* La2C2Te (C2/c): r2SCAN volume of the conventional unit cell (Z = 4) 480.4 Å³
* NiOs2Ir2 (I4/mmm): r2SCAN volume of the conventional unit cell (10 atoms) 134.8 Å³
* 1T-CrSe2: r2SCAN+rVV10 volume of the conventional unit cell 60.75 Å³, number of atoms in the cell 3, volume per atom 20.25 Å³
* Au3Cu (Pm-3m): EAM (force field) volume of the conventional unit cell (4 atoms) 61.21 Å³, volume per atom 15.30 Å³
* LiNiFeCl6 (Pnn2): r2SCAN+U volume of the conventional unit cell 360.7 Å³, number of formula units Z 2
* NdAuGa3 (I4mm): r2SCAN volume of the conventional unit cell 199.2 Å³, number of formula units Z 2
* Pd6AgAlGa (Fmm2): MACE-MPA-0 (machine-learned potential) volume of the conventional unit cell (Z = 4) 552.6 Å³
* YSeF (P-6m2): PET-MAD-S 1.6+D3(BJ) (machine-learned potential) volume of the conventional unit cell (Z = 1) 54.25 Å³
* Li2BaGeSe2S2 (Fmm2): AM05 volume of the conventional unit cell 759.9 Å³, number of formula units Z 4
* Na2CeNiO4 (P4122): r2SCAN+U volume of the conventional unit cell 396.5 Å³, number of formula units Z 4, volume per atom 12.39 Å³
* KP6 (Pm-3m): HSE06 volume of the conventional unit cell (7 atoms) 232.9 Å³
* Sr2NbPbO6 (P4/mmm): vdW-DF-C09 volume of the conventional unit cell (10 atoms) 147.7 Å³
* CsGdTe4 (P4/nbm): r2SCAN+rVV10 volume of the conventional unit cell (Z = 2) 445.9 Å³
* FeB4 (P63/mmc): PBEsol volume of the conventional unit cell 70.14 Å³, number of atoms in the cell 10
* NaScCuAgCl6 (R3): HSE06 volume of the conventional unit cell (hexagonal axes) 716.8 Å³, number of formula units Z 3, volume per atom 23.89 Å³
* Cd2GeSe4 (I-42m): r2SCAN+rVV10 volume of the conventional unit cell 390.7 Å³, number of formula units Z 2, volume per atom 27.91 Å³
* MgY2Se4 (Aem2): PET-MAD-S 1.6+D3(BJ) (machine-learned potential) volume of the conventional unit cell 885.3 Å³, number of formula units Z 4
* MgZn7S4O4 (Cm): SevenNet-l3i5 (machine-learned potential) volume of the conventional unit cell 511.4 Å³, number of atoms in the cell 32
* Tl2SnTeSe4 (I4/mcm): r2SCAN+rVV10 volume of the conventional unit cell (Z = 4) 916.5 Å³
* Mg4Zn3O7 (I4/mmm): rigid-ion Morse (force field) volume of the conventional unit cell (Z = 2) 261.1 Å³
* YZr2Pt3 (P4/mmm): PBEsol volume of the conventional unit cell 115.1 Å³, number of formula units Z 1
* NaHSe (P4mm): optB88-vdW volume of the conventional unit cell (Z = 1) 75.31 Å³
* Ag3Au3In2 (C2): MACE-MPA-0 (machine-learned potential) volume of the conventional unit cell 605.8 Å³, number of atoms in the cell 32
* NaLuTe2 (R-3m): r2SCAN volume of the conventional unit cell (hexagonal axes, 12 atoms) 367.8 Å³